BIr$_6$Sc$_2$ (Fm$\bar{3}$m, No. 225) | r2SCAN | net moment 0.00 μB/formula unit
MnNiO$_6$Sr$_2$ (P4/mmm, No. 123) | PBEsol (remark: doubtful; another spin order may be lower) | net magnetisation per formula unit 2.42 Bohr magnetons
Tl2NiV3O8 (R-3m) | r2SCAN (remark: another spin order may be lower) | net moment 7.21 μB/formula unit
NO$_2$Zr$_5$ (C2/c, No. 15) | r2SCAN | magnetic moment per formula unit 0.00 μB
Ba$_3$HfMn$_2$O$_9$ (P$\bar{3}$m1, No. 164) | DD-r²SCANH | total spin moment per formula unit 0.00 μB
Pr3Au3Bi4 (I-43d) | PBE (remark: 4f moments left out) | total spin moment 0.00 μB/formula unit
Fe8Sn2B3 (Pmmn) | r2SCAN | net moment 18.38 μB/formula unit
Ge$_2$NiSe$_4$ (P2/m, No. 10) | r²SCAN+rVV10 | magnetic moment 0.00 μB per formula unit
CrCoGe (P63/mmc) | PBE | magnetic moment 0.00 μB/formula unit
O$_4$VW (P$\bar{6}$m2, No. 187) | PBE+U (remark: another spin order may be lower) | magnetic moment per formula unit 1.07 μB
Ca3LuGeSi5 (Amm2) | r2SCAN | magnetic moment 0.00 μB/formula unit
U3Zr2Ir15 (P4/mmm) | r2SCAN | magnetic moment 0.00 μB/formula unit
La4Pd5Bi4 (P-43m) | r2SCAN | total magnetic moment 0.00 μB per formula unit
NiRh (P4/mmm) | PBEsol | total spin moment per formula unit 0.00 μB
AlO$_7$TaY$_2$ (P2$_1$, No. 4) | r2SCAN | total spin moment per formula unit 0.00 μB
SrBePF (P4/nmm) | r2SCAN | total spin moment 0.00 μB/formula unit
Ca2CoCu2O5 (Cmmm) | PBEsol (remark: another spin order may be lower) | total magnetic moment 2.49 μB/formula unit
Fe$_3$LiN (P4/mmm, No. 123) | r2SCAN | total magnetic moment per formula unit 7.98 μB
Nd2Ni4AlSi3 (P-4m2) | PBEsol (remark: another spin order may be lower) | net magnetic moment 6.63 μB/formula unit
Co$_4$Nb$_5$TiW$_2$ (I4/mmm, No. 139) | HSE06 (remark: another spin order may be lower) | total spin moment 5.75 μB per formula unit
GaRu$_2$V$_2$ (Cmcm, No. 63) | r2SCAN | magnetic moment per formula unit 0.00 μB
Rb2TeO3 (C2/m) | r2SCAN | magnetic moment per formula unit 0.00 μB
Cl$_6$CrInRb$_2$ (Fm$\bar{3}$m, No. 225) | r²SCAN+U | net magnetic moment 0.00 μB/formula unit
Mo₃ReS₈ (P6̄m2) | HSE03 (remark: another spin order may be lower) | magnetic moment 1.00 μB/formula unit